Calculated properties

r²SCAN predicts that BaC₂Ca₂F₂O₆ in Cmcm (for T = 600 K) has a third- to second-order force ratio F_3/F_2 in percent at classical thermal displacements of 19, a four-phonon percentage of the total scattering rate of heat-carrying phonons of 22 and a coherence contribution to lattice thermal conductivity in percent of 39.
r²SCAN predicts that CuPt-ordered Ga2AsP in R3m (at 600 K) has a third- to second-order force ratio F_3/F_2 in percent at classical thermal displacements of 22, a four-phonon percentage of the total scattering rate of heat-carrying phonons of 15 and a coherence contribution to lattice thermal conductivity in percent of 1.
r2SCAN+rVV10 predicts that CuInSe₂ in I4̄2m (for T = 300 K) has a third- to second-order force ratio F_3/F_2 in percent at classical thermal displacements of 22, a four-phonon percentage of the total scattering rate of heat-carrying phonons of 22 and a coherence contribution to lattice thermal conductivity in percent of 5.
r2SCAN+rVV10 gives InSe in C2/m (for T = 600 K) a third- to second-order force ratio F_3/F_2 in percent at classical thermal displacements of 27, a four-phonon percentage of the total scattering rate of heat-carrying phonons of 23 and a coherence contribution to lattice thermal conductivity in percent of 6.
r²SCAN predicts that Zn2SnGeN4 in Pmn21 (at 300 K) has a third- to second-order force ratio F_3/F_2 in percent at classical thermal displacements of 15, a four-phonon percentage of the total scattering rate of heat-carrying phonons of 4 and a coherence contribution to lattice thermal conductivity in percent of 0.00.
r2SCAN+rVV10 gives O₃Te in C2/m (for T = 600 K) a third- to second-order force ratio F_3/F_2 in percent at classical thermal displacements of 16, a four-phonon percentage of the total scattering rate of heat-carrying phonons of 10 and a coherence contribution to lattice thermal conductivity in percent of 2.
r²SCAN predicts that BInS₂ in R3̄m (for T = 300 K) has a third- to second-order force ratio F_3/F_2 in percent at classical thermal displacements of 16, a four-phonon percentage of the total scattering rate of heat-carrying phonons of 19 and a coherence contribution to lattice thermal conductivity in percent of 45.
r²SCAN predicts that B₄O₁₂Sc₃Tl in R32 (for T = 600 K) has a third- to second-order force ratio F_3/F_2 in percent at classical thermal displacements of 19, a four-phonon percentage of the total scattering rate of heat-carrying phonons of 17 and a coherence contribution to lattice thermal conductivity in percent of 43.
r²SCAN predicts that CrNaSe₂ in R3̄m (for T = 600 K) has a third- to second-order force ratio F_3/F_2 in percent at classical thermal displacements of 26, a four-phonon percentage of the total scattering rate of heat-carrying phonons of 25 and a coherence contribution to lattice thermal conductivity in percent of 6.
r²SCAN predicts that Ba2ScIrO6 in Fm-3m (at 300 K) has a third- to second-order force ratio F_3/F_2 in percent at classical thermal displacements of 14, a four-phonon percentage of the total scattering rate of heat-carrying phonons of 6 and a coherence contribution to lattice thermal conductivity in percent of 3.
r2SCAN+U predicts that hexagonal CeO₄P (for T = 300 K) has a third- to second-order force ratio F_3/F_2 in percent at classical thermal displacements of 13, a four-phonon percentage of the total scattering rate of heat-carrying phonons of 9 and a coherence contribution to lattice thermal conductivity in percent of 6.
r2SCAN+U predicts that MnO₆SbV in Pbcn (for T = 600 K) has a third- to second-order force ratio F_3/F_2 in percent at classical thermal displacements of 20, a four-phonon percentage of the total scattering rate of heat-carrying phonons of 7 and a coherence contribution to lattice thermal conductivity in percent of 18.
r²SCAN gives δ-NOTa (for T = 300 K) a third- to second-order force ratio F_3/F_2 in percent at classical thermal displacements of 13, a four-phonon percentage of the total scattering rate of heat-carrying phonons of 10 and a coherence contribution to lattice thermal conductivity in percent of 2.
r2SCAN+rVV10 predicts that AlLaTe₃ in C2/m (for T = 600 K) has a third- to second-order force ratio F_3/F_2 in percent at classical thermal displacements of 26, a four-phonon percentage of the total scattering rate of heat-carrying phonons of 10 and a coherence contribution to lattice thermal conductivity in percent of 20.
r2SCAN+rVV10 gives BiOS₂Y in P4/nmm (for T = 600 K) a third- to second-order force ratio F_3/F_2 in percent at classical thermal displacements of 25, a four-phonon percentage of the total scattering rate of heat-carrying phonons of 12 and a coherence contribution to lattice thermal conductivity in percent of 13.
r2SCAN+rVV10 predicts that NSeTa in R3̄m (for T = 300 K) has a third- to second-order force ratio F_3/F_2 in percent at classical thermal displacements of 13, a four-phonon percentage of the total scattering rate of heat-carrying phonons of 3 and a coherence contribution to lattice thermal conductivity in percent of 0.00.
r²SCAN predicts that AlAuS₂ in R3̄m (for T = 600 K) has a third- to second-order force ratio F_3/F_2 in percent at classical thermal displacements of 23, a four-phonon percentage of the total scattering rate of heat-carrying phonons of 22 and a coherence contribution to lattice thermal conductivity in percent of 3.
r2SCAN+rVV10 predicts that DyNaSe₂ in R3̄m (for T = 300 K) has a third- to second-order force ratio F_3/F_2 in percent at classical thermal displacements of 21, a four-phonon percentage of the total scattering rate of heat-carrying phonons of 12 and a coherence contribution to lattice thermal conductivity in percent of 3.
r²SCAN predicts that hexagonal delafossite CuO₂Sc (for T = 600 K) has a third- to second-order force ratio F_3/F_2 in percent at classical thermal displacements of 26, a four-phonon percentage of the total scattering rate of heat-carrying phonons of 21 and a coherence contribution to lattice thermal conductivity in percent of 3.
r²SCAN predicts that Ca₆HfS₈ in Fm3̄m (for T = 600 K) has a third- to second-order force ratio F_3/F_2 in percent at classical thermal displacements of 25, a four-phonon percentage of the total scattering rate of heat-carrying phonons of 11 and a coherence contribution to lattice thermal conductivity in percent of 15.
r²SCAN gives PdSSn in P2₁3 (for T = 600 K) a third- to second-order force ratio F_3/F_2 in percent at classical thermal displacements of 25, a four-phonon percentage of the total scattering rate of heat-carrying phonons of 9 and a coherence contribution to lattice thermal conductivity in percent of 2.
r2SCAN+rVV10 predicts that Ba₂Bi₂OZn₂ in P6₃/mmc (for T = 300 K) has a third- to second-order force ratio F_3/F_2 in percent at classical thermal displacements of 22, a four-phonon percentage of the total scattering rate of heat-carrying phonons of 8 and a coherence contribution to lattice thermal conductivity in percent of 5.
r2SCAN+rVV10 predicts that Ag₂CdP₂S₆ in C2/c (for T = 300 K) has a third- to second-order force ratio F_3/F_2 in percent at classical thermal displacements of 18, a four-phonon percentage of the total scattering rate of heat-carrying phonons of 26 and a coherence contribution to lattice thermal conductivity in percent of 13.
r2SCAN+U predicts that BiCo₃MgO₈ in R3̄m (for T = 300 K) has a third- to second-order force ratio F_3/F_2 in percent at classical thermal displacements of 13, a four-phonon percentage of the total scattering rate of heat-carrying phonons of 3 and a coherence contribution to lattice thermal conductivity in percent of 1.
r2SCAN+rVV10 gives Fe2TaTe3 in P21/m (at 300 K) a third- to second-order force ratio F_3/F_2 in percent at classical thermal displacements of 19, a four-phonon percentage of the total scattering rate of heat-carrying phonons of 5 and a coherence contribution to lattice thermal conductivity in percent of 3.
r²SCAN predicts that Au₂O₄Zn in I4₁/amd (for T = 600 K) has a third- to second-order force ratio F_3/F_2 in percent at classical thermal displacements of 22, a four-phonon percentage of the total scattering rate of heat-carrying phonons of 21 and a coherence contribution to lattice thermal conductivity in percent of 12.
r²SCAN gives Sr2GeO4 in P21/c (at 300 K) a third- to second-order force ratio F_3/F_2 in percent at classical thermal displacements of 17, a four-phonon percentage of the total scattering rate of heat-carrying phonons of 10 and a coherence contribution to lattice thermal conductivity in percent of 24.
r²SCAN predicts that CdMg₁₄O₁₆Zn in Pmmm (for T = 300 K) has a third- to second-order force ratio F_3/F_2 in percent at classical thermal displacements of 13 and a four-phonon percentage of the total scattering rate of heat-carrying phonons of 4.
r²SCAN predicts that Ba6CeO8 in Fm-3m (at 300 K) has a third- to second-order force ratio F_3/F_2 in percent at classical thermal displacements of 18, a four-phonon percentage of the total scattering rate of heat-carrying phonons of 16 and a coherence contribution to lattice thermal conductivity in percent of 20.
r2SCAN+rVV10 gives ordered W₀.₅Mo₀.₅Se₂ in P6̄m2 (for T = 300 K) a third- to second-order force ratio F_3/F_2 in percent at classical thermal displacements of 12, a four-phonon percentage of the total scattering rate of heat-carrying phonons of 2 and a coherence contribution to lattice thermal conductivity in percent of 0.00.
r²SCAN gives TaW7 in Im-3m (at 600 K) a third- to second-order force ratio F_3/F_2 in percent at classical thermal displacements of 10 and a four-phonon percentage of the total scattering rate of heat-carrying phonons of 19.
r²SCAN predicts that OSc₂Se₂ in C2/m (for T = 300 K) has a third- to second-order force ratio F_3/F_2 in percent at classical thermal displacements of 17, a four-phonon percentage of the total scattering rate of heat-carrying phonons of 8 and a coherence contribution to lattice thermal conductivity in percent of 3.